Computed values

Al$_{0.25}$B$_{0.75}$N [P6$_{3}$/mmc, hexagonal], random-alloy phase by r²SCAN+rVV10 (remark: The cell didn't keep the structure that is given, since its atoms moved up to 1.1 Å from their sites, so its values are those of a distorted form) -> ⟨B–N⟩ bond length 1.47 Å, ⟨Al–N⟩ bond length 1.80 Å
CaTa2O6 [C2/m], at 600 K by DFT-r2SCAN -> lattice thermal conductivity κ$_{L}$ 3.9 W/m-K, isotopically pure lattice thermal conductivity 3.9 W/m-K, lattice thermal conductivity κ$_{L}$ for 100 nm grains 3.1 W/m-K, phononic thermal diffusivity 1.4 mm²/s, volumetric specific heat at constant volume 2.76 MJ/(m³ K), anharmonic phonon line width in % of frequency (heat-capacity-weighted average) 4.0
Ti$_{2}$Mn$_{2}$Ir$_{2}$GaGe [P$\bar{4}$m2, tetragonal] by DFT-r2SCAN -> ε$_{2}$^inter(0.5 eV) 38, ε$_{2}$^inter(0.75 eV) 39, ε$_{2}$^inter(1 eV) 33, ε$_{2}$^inter(1.25 eV) 24, ε$_{2}$^inter(1.5 eV) 22, ε$_{2}$^inter(2 eV) 19
Ti$_{2}$RhIrAs$_{2}$ [Pm, monoclinic] by r²SCAN + spin-orbit coupling -> magnitude of the valence-band spin splitting 0.00 meV, CB spin splitting 0.00 meV